Computed values

CsRbS in F-43m, no. 216 / vdW-DF-cx / conventional cell volume (Z = 4) 490.7 Å³ / volume per atom 40.89 Å³
Mo3Ru in Pm-3n / DFT-r2SCAN / unit cell volume (Z = 2) 121.8 Å³
ordered HgSe0.75Te0.25 in Cm, no. 8 / DFT-PBEsol / volume of the unit cell (16 atoms) 483.4 Å³ / volume per atom 30.21 Å³
ordered Zr0.5Ti0.5N in R3m, no. 160 / DFT-r2SCAN / conventional cell volume (hexagonal axes, 12 atoms) 163.1 Å³
TaCoRu in P63/mmc / DFT-HSE06 / volume of the unit cell 80.67 Å³ / number of atoms in the cell 6
wolframite-type ZnWO4 / DFT-r2SCAN / volume of the conventional unit cell 132.4 Å³ / number of formula units Z 2 / volume per atom 11.03 Å³
NiPd3Au3Al in C2 / DFT-PBEsol / conventional cell volume 236.8 Å³ / number of atoms in the cell 16
Ti2RhAl8 in P4/mmm, no. 123 / DFT-r2SCAN / unit cell volume 174.1 Å³ / number of formula units Z 1